| compound | symmetry | functional | result |
|---|---|---|---|
| Ga<sub>6</sub>AlP<sub>2</sub>As<sub>5</sub> | Cm | PET-OMAD-S (machine-learned potential) | conventional cell volume 614.7 Å³; number of atoms in the cell 28; volume per atom 21.95 Å³ |
| InMo<sub>3</sub>S<sub>3</sub> | P6<sub>3</sub>/m | r2SCAN | conventional cell volume (14 atoms) 291.5 Å³ |
| AgGaSSe | P-6m2 | rVV10 | conventional cell volume (Z = 2) 203.0 Å³ |
| Sr<sub>2</sub>Mg<sub>12</sub>Pb<sub>7</sub> | P-3 | r2SCAN | conventional cell volume (21 atoms) 557.8 Å³ |
| W<sub>2</sub>CuAl | Pmmm | EAM (force field) | conventional cell volume (4 atoms) 64.01 Å³ |
| Ag2MnSeO6 | R3 | PBEsol | conventional cell volume (hexagonal axes, Z = 3) 351.0 Å³; volume per atom 11.70 Å³ |
| K7NaO4 | Imm2 | MACE-MPA-0 (machine-learned potential) | conventional cell volume (24 atoms) 610.2 Å³ |
| SnSi<sub>4</sub>C<sub>5</sub> | P3m1 | PBE | conventional cell volume 116.1 Å³; number of formula units Z 1 |